DFT results

Q: What does r²SCAN+rVV10 give for YScGaN3 in I4mm, #107?
A: The unit cell volume (Z = 2) is 146.2 Å³ and the volume per atom is 12.18 Å³.

Q: What does r²SCAN+rVV10 give for CuSbSe in Pnma?
A: The unit cell volume is 292.7 Å³, the number of atoms in the cell is 12 and the volume per atom is 24.39 Å³.

Q: What does r2SCAN meta-GGA give for Ac2SeH4 in R-3m, #166?
A: The volume of the unit cell (hexagonal axes) is 365.1 Å³ and the number of formula units Z is 3.

Q: What does DFT (PBEsol) give for HgSe in Pmmn?
A: The unit-cell volume is 377.8 Å³ and the number of atoms in the cell is 12.